First-principles data

Task: estimate the DFT (r2SCAN) result for Cs5SbS4Br2 in Amm2.
Answer: r2SCAN band gap without spin-orbit coupling 2.84 eV

Task: estimate the DFT (r2SCAN) result for CsTlSiS3 in P-1.
Answer: r2SCAN band gap without spin-orbit coupling 2.86 eV

Task: estimate the DFT (r2SCAN) result for lead chlorobromide in R-3m.
Answer: r2SCAN band gap without spin-orbit coupling 3.00 eV

Task: estimate the DFT (r2SCAN) result for KTl3(SeO3)2 in C2/m.
Answer: r2SCAN band gap without spin-orbit coupling 3.09 eV

Task: estimate the DFT (r2SCAN) result for Na2PbGeCl6 in R3.
Answer: r2SCAN band gap without spin-orbit coupling 3.67 eV

Q: What does DFT (r2SCAN) give for tin iridium sulfide (SnIr2S5) in P2/m?
A: The r2SCAN band gap without spin-orbit coupling is 1.20 eV.

Task: estimate the DFT (r2SCAN) result for magnesium tin tantalum oxide (Mg2SnTa2O8) in C2/c.
Answer: r2SCAN band gap without spin-orbit coupling 3.24 eV

When CoGeTe (Pbca) is measured, the band gap is 0.6 eV (orthorhombic, approximate).
Q: What does DFT (r2SCAN) give for CoGeTe in Pbca?
A: The r2SCAN band gap without spin-orbit coupling is 0.25 eV.

Q: What does DFT (r2SCAN) give for potassium calcium plutonium oxide (K2CaPuO6) in Fm-3m?
A: The r2SCAN band gap without spin-orbit coupling is 0.66 eV.

In experiments on NaTaO3 (phase not stated), the band gap is 4.0 eV (powder, NiO-loaded photocatalyst).
Task: estimate the DFT (r2SCAN) result for tetragonal sodium tantalum oxide in P4/mbm.
Answer: r2SCAN band gap without spin-orbit coupling 2.83 eV

Q: What does DFT (r2SCAN) give for silver zinc fluoride (AgZnF5) in P-1?
A: The r2SCAN band gap without spin-orbit coupling is 0.31 eV.

Q: What does DFT (r2SCAN) give for C16H13NO3 in P-1?
A: The r2SCAN band gap without spin-orbit coupling is 1.96 eV.

Task: estimate the DFT (r2SCAN) result for rubidium copper zinc sulfide (RbCuZnS2) in Cmme.
Answer: r2SCAN band gap without spin-orbit coupling 2.47 eV